[optPBE-vdW] NaRbS₂Zn (No. 15): volume of the conventional unit cell (Z = 4) = 520.5 Å³
[GGA-PBEsol] Mg5HgO6 (P4/mmm): volume of the conventional unit cell = 126.7 Å³, number of atoms in the cell = 12, volume per atom = 10.56 Å³
[PET-OMat-S (machine-learned potential)] In2AlN2As (P3m1): volume of the conventional unit cell (12 atoms) = 213.6 Å³, volume per atom = 17.80 Å³
[r²SCAN] NaLaRu2O8 (P1): volume of the conventional unit cell (Z = 1) = 160.0 Å³
[GGA-PBEsol] Zn4GaGe (Pmmm): volume of the conventional unit cell (Z = 1) = 93.31 Å³
[GGA-PBE] zinc-blende GeSn: volume of the conventional unit cell = 242.5 Å³, number of atoms in the cell = 8, volume per atom = 30.32 Å³
[GFN1-xTB (tight binding)] GeHfN₈Si₄ (No. 6): volume of the conventional unit cell (Z = 1) = 172.3 Å³, volume per atom = 12.31 Å³
[r²SCAN] C₂CsLaN₄ (No. 5): volume of the conventional unit cell (Z = 2) = 313.1 Å³
[SevenNet-0 (machine-learned potential)] BiPd₈Sn₂ (No. 12): volume of the conventional unit cell = 383.4 Å³, number of atoms in the cell = 22
[r²SCAN] SrAl2Te4 (I422): volume of the conventional unit cell = 474.5 Å³, number of atoms in the cell = 14, volume per atom = 33.89 Å³
[MACE-MPA-0 (machine-learned potential)] chalcopyrite BeSiN2 (I-42d): volume of the conventional unit cell (Z = 4) = 135.4 Å³
[OFR2] Al₃BN₃Sb (No. 156): volume of the conventional unit cell (Z = 1) = 103.0 Å³, volume per atom = 12.87 Å³
[GGA-PBEsol] Cu₂Li₁₉Si₈Zn₃ (No. 81): volume of the conventional unit cell = 422.4 Å³, number of formula units Z = 1
[r²SCAN+D4] Sr2YbNbO6 (P21/c): volume of the conventional unit cell (20 atoms) = 274.8 Å³, volume per atom = 13.74 Å³
[revTPSS] β-O₃U: volume of the conventional unit cell = 619.2 Å³, number of atoms in the cell = 40
[PET-OMat-S (machine-learned potential)] AlInN₂ (No. 156): volume of the conventional unit cell = 52.99 Å³, number of formula units Z = 1
[GGA-PBEsol] La2FeAlC (P4/mmm): volume of the conventional unit cell (Z = 1) = 103.0 Å³, volume per atom = 20.60 Å³
[MACE-MPA-0 (machine-learned potential)] Cu₂RhTa (No. 119): volume of the conventional unit cell = 111.7 Å³, number of formula units Z = 2
[MACE-MPA-0 (machine-learned potential)] Nowotny–Juza LiNZn: volume of the conventional unit cell = 118.1 Å³, number of atoms in the cell = 12
[GGA-PBEsol] O₃PSc (No. 160): volume of the conventional unit cell (hexagonal axes, Z = 3) = 210.5 Å³
[HSE06] Al₄AsBiSb₂ (No. 160): volume of the conventional unit cell (hexagonal axes) = 679.2 Å³, number of formula units Z = 3, volume per atom = 28.30 Å³
[r²SCAN] Ag₂SrTe₂ (No. 15): volume of the conventional unit cell = 625.2 Å³, number of formula units Z = 4
[r²SCAN] WC-type NW: volume of the conventional unit cell = 20.32 Å³, number of formula units Z = 1
[MACE-MPA-0 (machine-learned potential)] Cd₄PbSe₅ (No. 44): volume of the conventional unit cell (Z = 2) = 644.2 Å³